First-principles data

Ca2ZnO2I2 (C2/m) by PBEsol -> unit cell volume 306.8 Å³, number of formula units Z 2